## YAgSi (P-62m)
r2SCAN meta-GGA results
total spin moment: 0.00 μB per formula unit

## Mn₇O₈ (I-4)
r2SCAN+U results
total spin moment: 5.00 μB per formula unit

## CsKMnCl4Br2 (I-4m2)
PBEsol+SOC results
remark: another spin order may be lower
total spin moment: 3.00 μB per formula unit

## 1T-ZrTe2 (P-3m1)
rev-vdW-DF2 results
total spin moment: 0.00 μB per formula unit

## Pt2Ni3 (Pm)
r2SCAN meta-GGA results
total spin moment: 3.21 μB per formula unit

## LaNiO₂ (P4/mmm)
revPBE results
remark: in its own antiferromagnetic order
total spin moment: 0.00 μB per formula unit

## HfVO4 (Pc)
DFT (PBE) results
remark: another spin order may be lower
total spin moment: 1.00 μB per formula unit

## LiYZr₂O₆ (Pca2₁)
r2SCAN meta-GGA results
total spin moment: 0.00 μB per formula unit

## Cu₂PuS₃ (P2₁/m)
r2SCAN+rVV10 results
total spin moment: 4.00 μB per formula unit

## MnRu₂CoGe₂ (P3m1)
DFT-LDA results
remark: another spin order may be lower
total spin moment: 4.00 μB per formula unit

## C14 Laves phase NbFe₂ (P6₃/mmc)
DFT (PBEsol) results
total spin moment: 0.41 μB per formula unit

## Na₂Ba₂HgPo₂Te (R-3m)
r2SCAN+rVV10 results
total spin moment: 0.00 μB per formula unit

## K2WMo2ReO12 (P4/mmm)
r2SCAN meta-GGA results
total spin moment: 0.00 μB per formula unit

## LiZn4As3 (R-3m)
r2SCAN meta-GGA results
total spin moment: 0.00 μB per formula unit

## Ga₂O(CN₂)₂ (P-3)
r2SCAN+rVV10 results
total spin moment: 0.00 μB per formula unit

## NbMoV2Se8 (Pmmm)
DFT (PBEsol) results
remark: doubtful; another spin order may be lower
total spin moment: 1.24 μB per formula unit

## Zr₆C₅ (C2/m)
r2SCAN meta-GGA results
total spin moment: 0.00 μB per formula unit

## Cu2HgIn2S5 (C2221)
r2SCAN meta-GGA results
total spin moment: 0.00 μB per formula unit

## Ti₃PbO (Pm-3m)
r2SCAN meta-GGA results
remark: another spin order may be lower
total spin moment: 4.10 μB per formula unit

## Ca₂RuIrO₆ (C2/m)
mBEEF results
remark: other calculations of this phase find no net moment
total spin moment: 1.94 μB per formula unit

## Si₂C (disilicon carbide) (P4₂/ncm)
r2SCAN meta-GGA results
total spin moment: 0.00 μB per formula unit

## Ni2Co5Cu (Cmmm)
DFT-LDA results
remark: another spin order may be lower
total spin moment: 8.88 μB per formula unit

## VCrIr6 (P4/mmm)
LDA+SOC results
remark: another spin order may be lower
total spin moment: 1.27 μB per formula unit

## MnAu₆In (P4/mmm)
r2SCAN meta-GGA results
total spin moment: 0.00 μB per formula unit